compound  space group  functional  result
aluminum monophosphide (AlP)  No. 187  MACE-MPA-0 (machine-learned potential)  cell volume 32.82 Å³; number of formula units Z 1
Mg5CdTe2O12  P1  r2SCAN  cell volume 229.4 Å³; number of formula units Z 1
PtSi₂  No. 58  MACE-MPA-0 (machine-learned potential)  cell volume (Z = 2) 98.20 Å³
Fe2MoMn  Immm  PET-OMat-S (machine-learned potential)  cell volume (8 atoms) 99.16 Å³
Sn2TiO4  P42/mbc  vdW-DF3-opt2  cell volume (Z = 4) 433.0 Å³
double perovskite strontium aluminum tantalate  -  r2SCAN  cell volume (Z = 4) 472.0 Å³
distrontium silicate (Sr₂SiO₄)  No. 139  MACE-MPA-0 (machine-learned potential)  cell volume 173.3 Å³; number of formula units Z 2
OsAs₃  No. 204  r2SCAN  cell volume 625.3 Å³; number of formula units Z 8; volume per atom 19.54 Å³
Cd₄SSe₂Te  No. 123  BEEF-vdW  cell volume 200.5 Å³; number of atoms in the cell 8
SbAgSe₂  No. 166  LAK  cell volume (hexagonal axes) 309.5 Å³; number of formula units Z 3
CsLiZnGeP₄  No. 82  r2SCAN+rVV10  cell volume (16 atoms) 386.9 Å³; volume per atom 24.18 Å³
Ti₆In₂N  No. 123  PBEsol  cell volume 141.0 Å³; number of atoms in the cell 9
TaTiC  No. 157  PBEsol  cell volume 118.2 Å³; number of atoms in the cell 9; volume per atom 13.14 Å³
chalcopyrite zinc tin diarsenide  No. 122  PET-OMat-S+D3(BJ) (machine-learned potential)  cell volume (Z = 4) 404.4 Å³
PtIn₂  No. 225  PBEsol  cell volume (12 atoms) 259.1 Å³
Sn3Br5Cl  Cmmm  r2SCAN+rVV10  cell volume (36 atoms) 1259 Å³